{"formula": "GdP₅", "sg": "P2₁/m", "xc": "r²SCAN", "electron density-of-states effective mass [m_e]": 0.75, "N_c at 300 K [cm⁻³]": 1.6e+19, "E(next same-spin CB) − E(lowest CB) [eV]": 0.72, "effective mass of holes [m_e]": 0.80, "density-of-states mass m_d* for holes [m_e]": 0.85, "300 K effective density of valence-band states N_V [cm⁻³]": 2e+19}
{"formula": "KRbSe₃", "sg": "Cmc2₁", "xc": "r²SCAN+rVV10", "electron density-of-states effective mass [m_e]": 0.93, "N_c at 300 K [cm⁻³]": 2.2e+19, "energy offset of the second conduction band from the first [eV]": 0.86, "effective mass of holes [m_e]": 2.3, "density-of-states mass m_d* for holes [m_e]": 4.4, "300 K effective density of valence-band states N_V [cm⁻³]": 2.3e+20}
{"formula": "SrZnSe₂O₈", "sg": "R-3", "xc": "r²SCAN", "electron density-of-states effective mass [m_e]": 0.47, "N_c at 300 K [cm⁻³]": 8.2e+18, "energy offset of the second conduction band from the first [eV]": 1.45, "effective mass of holes [m_e]": 5.7, "density-of-states mass m_d* for holes [m_e]": 21, "300 K effective density of valence-band states N_V [cm⁻³]": 2.4e+21}
{"formula": "CsRbAg2Br4", "sg": "P4/mmm", "xc": "r²SCAN+rVV10", "electron density-of-states effective mass [m_e]": 0.38, "N_c at 300 K [cm⁻³]": 5.8e+18, "energy offset of the second conduction band from the first [eV]": 1.52, "effective mass of holes [m_e]": 0.62, "density-of-states mass m_d* for holes [m_e]": 1.7, "300 K effective density of valence-band states N_V [cm⁻³]": 5.7e+19}
{"formula": "C₁₁H₁₁N₃O₂", "sg": "Cc", "xc": "r²SCAN+rVV10", "electron density-of-states effective mass [m_e]": 6.6, "N_c at 300 K [cm⁻³]": 4.2e+20, "energy offset of the second conduction band from the first [eV]": 0.03, "effective mass of holes [m_e]": 19, "density-of-states mass m_d* for holes [m_e]": 9.8, "300 K effective density of valence-band states N_V [cm⁻³]": 7.7e+20}
{"formula": "MoBaLiN₃", "sg": "Cmcm", "xc": "r²SCAN", "electron density-of-states effective mass [m_e]": 0.54, "N_c at 300 K [cm⁻³]": 1e+19, "energy offset of the second conduction band from the first [eV]": 1.52, "effective mass of holes [m_e]": 0.82, "density-of-states mass m_d* for holes [m_e]": 2.0, "300 K effective density of valence-band states N_V [cm⁻³]": 7.2e+19}
{"formula": "SrBaGeO₄", "sg": "P2₁/m", "xc": "r²SCAN", "electron density-of-states effective mass [m_e]": 0.45, "N_c at 300 K [cm⁻³]": 7.5e+18, "energy offset of the second conduction band from the first [eV]": 1.47, "effective mass of holes [m_e]": 3.4, "density-of-states mass m_d* for holes [m_e]": 6.1, "300 K effective density of valence-band states N_V [cm⁻³]": 3.8e+20}
{"formula": "PdAgLi₂F₆", "sg": "P1", "xc": "r²SCAN", "electron density-of-states effective mass [m_e]": 5.2, "N_c at 300 K [cm⁻³]": 3e+20, "E(next same-spin CB) − E(lowest CB) [eV]": 0.16, "effective mass of holes [m_e]": 4.5, "density-of-states mass m_d* for holes [m_e]": 4.6, "300 K effective density of valence-band states N_V [cm⁻³]": 2.5e+20}
{"formula": "UAg₃Sr₂S₆", "sg": "C2/m", "xc": "r²SCAN", "electron density-of-states effective mass [m_e]": 5.1, "N_c at 300 K [cm⁻³]": 2.9e+20, "E(next same-spin CB) − E(lowest CB) [eV]": 0.02, "effective mass of holes [m_e]": 1.4, "density-of-states mass m_d* for holes [m_e]": 2.9, "300 K effective density of valence-band states N_V [cm⁻³]": 1.2e+20}
{"formula": "Cs₃SrCu₂S₇C₇N₇", "sg": "I-42m", "xc": "r²SCAN", "electron density-of-states effective mass [m_e]": 3.7, "N_c at 300 K [cm⁻³]": 1.8e+20, "energy offset of the second conduction band from the first [eV]": 0.09, "effective mass of holes [m_e]": 12, "density-of-states mass m_d* for holes [m_e]": 11, "300 K effective density of valence-band states N_V [cm⁻³]": 9.4e+20}
{"formula": "SnCr₂KO₈", "sg": "P1", "xc": "r²SCAN+U", "electron density-of-states effective mass [m_e]": 12, "N_c at 300 K [cm⁻³]": 1.1e+21, "E(next same-spin CB) − E(lowest CB) [eV]": 0.01, "effective mass of holes [m_e]": 21, "density-of-states mass m_d* for holes [m_e]": 14, "300 K effective density of valence-band states N_V [cm⁻³]": 1.3e+21}
{"formula": "C₁₅H₉Br₂NO₃", "sg": "P-1", "xc": "r²SCAN+rVV10", "electron density-of-states effective mass [m_e]": 6.6, "N_c at 300 K [cm⁻³]": 4.3e+20, "energy offset of the second conduction band from the first [eV]": 0.10, "effective mass of holes [m_e]": 8.1, "density-of-states mass m_d* for holes [m_e]": 8.6, "300 K effective density of valence-band states N_V [cm⁻³]": 6.4e+20}
{"formula": "Zn₂MgF₆", "sg": "P-31m", "xc": "r²SCAN", "electron density-of-states effective mass [m_e]": 0.51, "N_c at 300 K [cm⁻³]": 9e+18, "effective mass of holes [m_e]": 3.2, "density-of-states mass m_d* for holes [m_e]": 5.0, "300 K effective density of valence-band states N_V [cm⁻³]": 2.8e+20, "valence-band separation E_v1 − E_v2 [eV]": 0.00}
{"formula": "ZrPu₂Cs₃Te₆", "sg": "C2/m", "xc": "r²SCAN+rVV10", "electron density-of-states effective mass [m_e]": 4.6, "N_c at 300 K [cm⁻³]": 2.5e+20, "E(next same-spin CB) − E(lowest CB) [eV]": 0.01, "effective mass of holes [m_e]": 27, "density-of-states mass m_d* for holes [m_e]": 12, "300 K effective density of valence-band states N_V [cm⁻³]": 9.8e+20}
{"formula": "K2NpSbTe4", "sg": "P2/m", "xc": "r²SCAN+rVV10", "electron density-of-states effective mass [m_e]": 0.34, "N_c at 300 K [cm⁻³]": 5.1e+18, "E(next same-spin CB) − E(lowest CB) [eV]": 0.14, "effective mass of holes [m_e]": 4.9, "density-of-states mass m_d* for holes [m_e]": 3.4, "300 K effective density of valence-band states N_V [cm⁻³]": 1.6e+20}
{"formula": "AgNiS₂O₈", "sg": "C2/m", "xc": "r²SCAN+U", "electron density-of-states effective mass [m_e]": 2.4, "N_c at 300 K [cm⁻³]": 9.6e+19, "E(next same-spin CB) − E(lowest CB) [eV]": 3.59, "effective mass of holes [m_e]": 1.5, "density-of-states mass m_d* for holes [m_e]": 1.6, "300 K effective density of valence-band states N_V [cm⁻³]": 4.9e+19}